First-principles data

Q: What does r2SCAN give for orthorhombic CuPbSe<sub>3</sub>Yb [Cmcm]?
A: The energy above the ground-state hull is 13 meV/atom, the crystal binding energy relative to isolated atoms is 3.79 eV per atom, the DOS at E<sub>F</sub> is 0.57 per eV per atom, the γ<sub>bare</sub> is 8.04 mJ/(mol K²), the theoretical density is 7.80 g/cm^3 and the spin-orbit-corrected formation energy per atom is -1.040 eV per atom.
In the lab, CuPbSe3Yb (orthorhombic) shows a density of 8.034 g/cm³ (calculated from X-ray cell).

Q: What does PET-OMat, harmonic, at constant volume, on a structure that the potential relaxed and DFT didn't give for orthorhombic BiCo<sub>2</sub>GaO<sub>5</sub> [Pca2<sub>1</sub>]?
A: The constant-volume heat capacity C<sub>V</sub> at 298 K (MLIP, harmonic approximation) is 183.6 J/(mol K).

Task: estimate the r2SCAN result for monoclinic Pt<sub>2</sub>SnY<sub>2</sub> [C2/c].
Answer: energy above the ground-state hull 69 meV/atom, crystal binding energy relative to isolated atoms 5.75 eV per atom, DOS at E<sub>F</sub> 0.54 per eV per atom, γ<sub>bare</sub> 6.40 mJ/(mol K²), theoretical density 10.44 g/cm^3 and spin-orbit-corrected formation energy per atom -1.161 eV per atom

Task: estimate the PBEsol+DMFT result for NbIr [P21/m].
Answer: coefficient of the T-linear term in the electronic heat capacity 3.204 mJ/(mol K²)

Q: What does r2SCAN+U+rVV10 give for trigonal Cl<sub>9</sub>Cs<sub>3</sub>Mn<sub>2</sub>Rb [P-3m1]?
A: The energy above the ground-state hull is 34 meV/atom, the DOS at E<sub>F</sub> is 0.19 per eV per atom, the γ<sub>bare</sub> is 6.8 mJ/(mol K²) and the theoretical density is 3.36 g/cm^3.

Q: What does PBEsol give for cubic FeH<sub>6</sub>Sr<sub>2</sub> [Fm-3m]?
A: The lowest optical-branch frequency at the BZ center (negative for an imaginary mode) is 140.5 cm-1, the directionally averaged linear coefficient of thermal expansion (CTE) at 300 K is 14.45 ppm/K, the mode-averaged Grüneisen parameter at T = 300 K is 1.317, the Cp (300 K) is 109.26 J/(mol K) and the 298.15 K entropy is 119.43 J/(mol K).

Q: What does PBEsol+DMFT give for Ti3HfCu2 [P4/mmm] (on the lattice of Sc3HfCu2)?
A: The coefficient of the T-linear term in the electronic heat capacity is 51.900 mJ/(mol K²).

Task: estimate the r2SCAN+rVV10 result for CuAu-ordered GaSb<sub>0.5</sub>As<sub>0.5</sub>.
Answer: 300 K volume 25.58 Å³/atom, ρ(300 K) 5.45 g/cm^3, bulk modulus without zero-point or thermal effects 64 GPa, bulk modulus of elasticity at 0 K 63 GPa, bulk modulus of elasticity at 300 K 62 GPa and C<sub>p</sub>(300 K) 47.2 J/(mol K)

Task: estimate the r2SCAN, harmonic result for cubic Co<sub>2</sub>NPV<sub>3</sub> [Fd-3m].
Answer: r2SCAN ratio of the top to the bottom of the first phonon gap (1 if gapless) 1.1, zero-point energy (r2SCAN) 56.8 meV/atom, r2SCAN vibrational entropy at 298 K 140.0 J/(mol K) and volumetric heat capacity at 298 K in the harmonic approximation (r2SCAN) 3.25 MJ/(m³·K)

Task: estimate the r2SCAN result for orthorhombic AlNiSi [Pnma].
Answer: energy above the ground-state hull 29 meV/atom, crystal binding energy relative to isolated atoms 4.80 eV per atom, DOS at E<sub>F</sub> 0.30 per eV per atom, γ<sub>bare</sub> 2.13 mJ/(mol K²) and theoretical density 4.58 g/cm^3

Q: What does r2SCAN give for BaMg9Pd3 [C2/m]?
A: The energy above the ground-state hull is 64 meV/atom, the crystal binding energy relative to isolated atoms is 2.62 eV per atom, the DOS at E<sub>F</sub> is 0.51 per eV per atom, the γ<sub>bare</sub> is 15.6 mJ/(mol K²) and the theoretical density is 4.03 g/cm^3.

Q: What does r2SCAN give for tetragonal As<sub>2</sub>In<sub>4</sub>PSb [P-4m2]?
A: The lowest optical-branch frequency at the BZ center (negative for an imaginary mode) is 41.35 cm-1, the directionally averaged linear coefficient of thermal expansion (CTE) at 300 K is 5.485 ppm/K, the mode-averaged Grüneisen parameter at T = 300 K is 0.692, the Cp (300 K) is 189.60 J/(mol K) and the 298.15 K entropy is 304.88 J/(mol K).

Task: estimate the r2SCAN result for tetragonal AuCaSnZn<sub>2</sub> [I4mm].
Answer: energy above the ground-state hull 59 meV/atom, crystal binding energy relative to isolated atoms 2.79 eV per atom, DOS at E<sub>F</sub> 0.38 per eV per atom, γ<sub>bare</sub> 4.45 mJ/(mol K²), theoretical density 7.53 g/cm^3 and spin-orbit-corrected formation energy per atom -0.459 eV per atom

Task: estimate the r2SCAN result for orthorhombic Au<sub>2</sub>SSr<sub>6</sub> [Pnnm].
Answer: energy above the ground-state hull 68 meV/atom, crystal binding energy relative to isolated atoms 3.16 eV per atom, DOS at E<sub>F</sub> 0.50 per eV per atom, γ<sub>bare</sub> 10.71 mJ/(mol K²), theoretical density 4.34 g/cm^3 and spin-orbit-corrected formation energy per atom -0.881 eV per atom

Task: estimate the r2SCAN result for La2PtSi2 [C2/m].
Answer: energy above the ground-state hull 16 meV/atom, crystal binding energy relative to isolated atoms 5.64 eV per atom, DOS at E<sub>F</sub> 0.44 per eV per atom, γ<sub>bare</sub> 5.20 mJ/(mol K²), theoretical density 7.40 g/cm^3 and spin-orbit-corrected formation energy per atom -1.061 eV per atom

Q: What does r2SCAN give for In5RhU [P4/mmm]?
A: The energy above the ground-state hull is 0.0 meV/atom, the crystal binding energy relative to isolated atoms is 3.69 eV per atom, the DOS at E<sub>F</sub> is 0.37 per eV per atom, the γ<sub>bare</sub> is 6.16 mJ/(mol K²), the theoretical density is 9.39 g/cm^3 and the spin-orbit-corrected formation energy per atom is -0.416 eV per atom.

Q: What does r2SCAN+rVV10, harmonic give for orthorhombic Ba<sub>2</sub>PdZn [Amm2]?
A: The r2SCAN ratio of the top to the bottom of the first phonon gap (1 if gapless) is 1.17, the zero-point energy (r2SCAN) is 14.8 meV/atom and the r2SCAN vibrational entropy at 298 K is 206.0 J/(mol K).

Q: What does PBEsol+DMFT give for tetragonal FePtRu [I4mm] (remark: not the ground state)?
A: The coefficient of the T-linear term in the electronic heat capacity is 18.288 mJ/(mol K²).

Q: What does PBEsol+DMFT give for Ti5Si [R32]?
A: The coefficient of the T-linear term in the electronic heat capacity is 14.010 mJ/(mol K²).

Task: estimate the r2SCAN+rVV10 result for tetragonal BiGa<sub>4</sub>Sb<sub>2</sub>Te [I-42m].
Answer: energy above the ground-state hull 121 meV/atom, crystal binding energy relative to isolated atoms 2.93 eV per atom, DOS at E<sub>F</sub> 0.34 per eV per atom, γ<sub>bare</sub> 6.40 mJ/(mol K²), theoretical density 5.82 g/cm^3 and spin-orbit-corrected formation energy per atom -0.075 eV per atom

Task: estimate the PET-MAD, harmonic, on a structure that the potential relaxed and DFT didn't result for monoclinic NbO<sub>6</sub>SrV [P2<sub>1</sub>/c].
Answer: upper-to-lower edge frequency ratio of the lowest phonon band gap (machine-learning potential, 1 if no gap) 1.17, zero-point energy from a machine-learned potential 67.1 meV/atom and MLIP vibrational entropy S<sub>vib</sub> at 298 K 190.8 J/(mol K)

Task: estimate the r2SCAN result for wurtzite-stannite CdCu<sub>2</sub>Se<sub>4</sub>Si.
Answer: heat capacity C<sub>v</sub> at 50 K 72.0 J/(mol K), heat capacity C<sub>v</sub> at 100 K 131.2 J/(mol K), heat capacity C<sub>v</sub> at 200 K 173.6 J/(mol K), heat capacity C<sub>v</sub> at 298 K 186.4 J/(mol K), heat capacity C<sub>v</sub> at 600 K 196.0 J/(mol K) and heat capacity C<sub>v</sub> at 1000 K 198.4 J/(mol K)

Q: What does r2SCAN give for Ni3AsS [Pmc21]?
A: The energy above the ground-state hull is 42 meV/atom, the crystal binding energy relative to isolated atoms is 4.28 eV per atom, the DOS at E<sub>F</sub> is 0.73 per eV per atom, the γ<sub>bare</sub> is 8.65 mJ/(mol K²) and the theoretical density is 6.83 g/cm^3.

Task: estimate the r2SCAN result for CaZn5 [P6/mmm].
Answer: vibrational entropy at 50 K 25.8 J/(mol K), vibrational entropy at 100 K 82.8 J/(mol K), vibrational entropy at 200 K 168.6 J/(mol K), vibrational entropy at 298 K 225.0 J/(mol K), vibrational entropy at 600 K 327.0 J/(mol K) and vibrational entropy at 1000 K 403.2 J/(mol K)

Task: estimate the r2SCAN result for tetragonal Cu<sub>2</sub>HfIn<sub>2</sub>Rh<sub>2</sub>Zr [P-4m2].
Answer: energy above the ground-state hull 67 meV/atom, crystal binding energy relative to isolated atoms 4.95 eV per atom, DOS at E<sub>F</sub> 0.60 per eV per atom, γ<sub>bare</sub> 11.28 mJ/(mol K²), theoretical density 10.38 g/cm^3 and spin-orbit-corrected formation energy per atom -0.509 eV per atom

Q: What does r2SCAN give for Cu3NiTi8S16 [R3m]?
A: The energy above the ground-state hull is 0.0 meV/atom, the crystal binding energy relative to isolated atoms is 4.96 eV per atom, the DOS at E<sub>F</sub> is 0.49 per eV per atom, the γ<sub>bare</sub> is 32.5 mJ/(mol K²) and the theoretical density is 3.86 g/cm^3.

Task: estimate the r2SCAN result for tetragonal Ge<sub>2</sub>LaNiRh [I-4m2].
Answer: energy above the ground-state hull 74 meV/atom, crystal binding energy relative to isolated atoms 5.15 eV per atom, DOS at E<sub>F</sub> 0.51 per eV per atom, γ<sub>bare</sub> 6.05 mJ/(mol K²) and theoretical density 8.15 g/cm^3

Q: What does r2SCAN give for tetragonal AgMg<sub>2</sub>Zn [P4/mmm]?
A: The energy above the ground-state hull is 32 meV/atom, the crystal binding energy relative to isolated atoms is 2.08 eV per atom, the DOS at E<sub>F</sub> is 0.26 per eV per atom, the γ<sub>bare</sub> is 2.48 mJ/(mol K²) and the theoretical density is 5.21 g/cm^3.

Q: What does r2SCAN give for orthorhombic B<sub>4</sub>Cr<sub>3</sub>Mn<sub>3</sub> [Amm2]?
A: The energy above the ground-state hull is 35 meV/atom, the crystal binding energy relative to isolated atoms is 4.82 eV per atom, the DOS at E<sub>F</sub> is 0.36 per eV per atom, the γ<sub>bare</sub> is 8.5 mJ/(mol K²) and the theoretical density is 6.74 g/cm^3.

Task: estimate the r2SCAN+rVV10 result for orthorhombic PtSe<sub>5</sub>V [Cmcm].
Answer: energy above the ground-state hull 96 meV/atom, crystal binding energy relative to isolated atoms 3.97 eV per atom, DOS at E<sub>F</sub> 0.21 per eV per atom, γ<sub>bare</sub> 3.43 mJ/(mol K²), theoretical density 7.12 g/cm^3 and spin-orbit-corrected formation energy per atom -0.458 eV per atom

Task: estimate the PBEsol result for cubic Pt<sub>2</sub>Sr [Fd-3m].
Answer: lowest optical-branch frequency at the BZ center (negative for an imaginary mode) 84.42 cm-1, directionally averaged linear coefficient of thermal expansion (CTE) at 300 K 9.895 ppm/K, mode-averaged Grüneisen parameter at T = 300 K 1.927, Cp (300 K) 75.30 J/(mol K) and 298.15 K entropy 124.74 J/(mol K)

Q: What does PBEsol give for Zr2N2S [P-3m1]?
A: The 298.15 K entropy is 96.80 J/(mol K).